{"compound": "gallium nitride GaN", "system": "uniaxial [0001] strain of -3%", "method": "PBEsol", "min. optical phonon freq. at Γ (imag. as negative) [cm^-1]": 139.2, "isotropic average of the lattice thermal conductivity tensor at room temperature [W/m-K]": 239.1, "phonon thermal conductivity κph in the plane normal to c at room temperature [W/m-K]": 238.8, "phonon thermal conductivity along the c-axis at room temperature [W/m-K]": 239.7, "average lattice thermal conductivity of the isotopically pure crystal at room temperature [W/m-K]": 319.8, "lab value": "GaN (P63mc): thermal conductivity = 2 W/(cm K) (single crystal, 1e+18 carriers per cm³, in the basal plane, 298 K, n-type, laser flash); unstrained GaN (P63mc): thermal conductivity = 200 W/(m K) (along c); unstrained GaN (hexagonal, P63mc): thermal conductivity = 210 W/(m K)"}
{"compound": "RhIrI4Cl2", "space_group": "C2", "method": "r2SCAN+rVV10", "V/N [A^3/atom]": 30.4}
{"compound": "Li2V8Au3H7", "space_group": "I-4m2", "method": "r²SCAN", "ρ [g/cm3]": 8.11, "cohesive energy per atom [eV atom⁻¹]": 3.61, "Fermi-level density of states [per eV per atom]": 0.251}
{"compound": "barium yttrium copper oxide Ba2YCuO5", "space_group": "Cmcm", "method": "r²SCAN", "formation enthalpy [eV atom⁻¹]": -2.54}
{"compound": "Y-Cd compound YCd", "space_group": "Pm-3m", "method": "PET-OMAD-S (machine-learned potential)", "K0 [GPa]": 58}
{"compound": "IrTeBr", "space_group": "P3m1", "system": "no spin", "method": "PBE", "ρ [g/cm3]": 7.25, "cohesive energy per atom [eV atom⁻¹]": 3.94}
{"compound": "potassium nickel chloride K2NiCl6", "space_group": "Fm-3m", "method": "PBE", "ρ [g/cm3]": 2.46, "signed distance to the hull of all other phases (positive above) [meV atom⁻¹]": -63, "cohesive energy per atom [eV atom⁻¹]": 2.86}
{"compound": "nickel cobalt oxide Ni2Co2O5", "space_group": "Cm", "method": "r2SCAN+U", "ρ [g/cm3]": 5.80, "signed distance to the hull of all other phases (positive above) [meV atom⁻¹]": 89}